hybrid DFT (HSE06) run on Ta2MoOs [Fm-3m] finished: density of states within about 0.2 eV of the Fermi energy = 0.165 states/eV per atom, avg. Fermi velocity vF = 4.569 10⁵ m/s